cesium barium manganese selenide Cs$_{4}$BaMnSe$_{4}$ [I-4, tetragonal] by PBE → unit cell volume (20 atoms) 827.0 Å³
Zr-In compound Zr$_{3}$In [P6$_{3}$/mmc, hexagonal] by HSE06 → unit cell volume (8 atoms) 179.3 Å³
lead zinc sulfide Pb$_{2}$ZnS$_{3}$ [Immm, orthorhombic] by PET-OMat-S (machine-learned potential) → unit cell volume 282.7 Å³, number of formula units Z 2, volume per atom 23.56 Å³
CaGeN$_{2}$ [P2$_{1}$2$_{1}$2$_{1}$, orthorhombic] by r2SCANh → unit cell volume (Z = 4) 207.4 Å³
copper magnesium tin telluride Cu$_{2}$MgSnTe$_{4}$ [I-42m, tetragonal] by r2SCAN+rVV10 → unit cell volume (16 atoms) 472.3 Å³, volume per atom 29.52 Å³
BaCaBeN2 [Cmcm] by HSE06 → unit cell volume (Z = 4) 350.9 Å³
Mn-Pt-Ni compound MnPt$_{3}$Ni$_{4}$ [P4/mmm, tetragonal] by r2SCAN (remark: not the ground state; doubtful) → unit cell volume (8 atoms) 103.4 Å³, volume per atom 12.92 Å³
Ca-Pd-Ga compound Ca$_{2}$Pd$_{2}$Ga$_{3}$ [C2/m, monoclinic] by r2SCAN → unit cell volume (14 atoms) 280.0 Å³, volume per atom 20.00 Å³
barium lanthanum nickel oxide BaLaNiO$_{4}$ [Cmcm, orthorhombic] by r2SCAN → unit cell volume 382.8 Å³, number of formula units Z 4
hafnium vanadium sulfide Hf$_{2}$VS$_{6}$ [C2/m, monoclinic] by PBE+D3(BJ) → unit cell volume 359.5 Å³, number of atoms in the cell 18
yttrium chromium silicide YCr$_{2}$Si$_{2}$ [I4/mmm, tetragonal] by PET-OMat-S (machine-learned potential) → unit cell volume (10 atoms) 161.0 Å³
Lu3ScC2F4 [Cm] by r2SCAN+D3(BJ) → unit cell volume (20 atoms) 285.3 Å³, volume per atom 14.26 Å³